DFT results

MACE-MPA-0 (machine-learned potential) gives MgZnSe2 (P3m1) a unit cell volume of 203.6 Å³, a number of atoms in the cell of 8 and a volume per atom of 25.46 Å³.

PBEsol gives orthorhombic tridymite (SiO2) (C2221) a volume of the unit cell (24 atoms) of 364.7 Å³ and a volume per atom of 15.19 Å³.

PBEsol predicts that Mn2S3 (R-3c, #167) has a cell volume (hexagonal axes, Z = 6) of 432.5 Å³.

PET-OMAD-S (machine-learned potential) predicts that NaAgTe (P4/nmm) has a cell volume V (6 atoms) of 149.4 Å³.

r2SCAN gives AgGaGeSe4 (I-4) a cell volume (14 atoms) of 357.1 Å³.

HSE06 predicts that ScTa3 (P63/mmc) has a volume of the unit cell of 158.6 Å³ and a number of formula units Z of 2.

PET-OMAD-S (machine-learned potential) predicts that SnZnO2 (P-1) has a conventional cell volume (16 atoms) of 238.8 Å³.

HSE06+D3 gives ScGaCl6 (C2, #5) a unit cell volume of 409.8 Å³, a number of atoms in the cell of 16 and a volume per atom of 25.61 Å³.

r2SCAN+rVV10 gives LiGaSe2 (P3m1, #156) a unit cell volume of 90.64 Å³, a number of formula units Z of 1 and a volume per atom of 22.66 Å³.

r2SCAN predicts that MgNb2Ir3 (P4/mmm) has a unit cell volume of 93.83 Å³ and a number of formula units Z of 1.

PET-OMat-S (machine-learned potential) predicts that beta-SiC has a unit cell volume of 83.82 Å³ and a number of formula units Z of 4.

PET-OMat-S (machine-learned potential) gives CaInSn (P63/mmc, #194) a volume of the unit cell (Z = 2) of 166.9 Å³.

vdW-DF2 predicts that ZnCu (P-6m2) has a cell volume V (Z = 1) of 29.51 Å³.

r2SCAN+rVV10 predicts that rock-salt GeSe (Fm-3m) has a unit cell volume (Z = 4) of 174.9 Å³ and a volume per atom of 21.86 Å³.

PBEsol gives La3Co (Pnma, #62) a unit cell volume of 440.6 Å³, a number of formula units Z of 4 and a volume per atom of 27.54 Å³.

r2SCAN gives Cd4GeS6 (Cc, #9) a volume of the conventional unit cell of 1047 Å³ and a number of atoms in the cell of 44.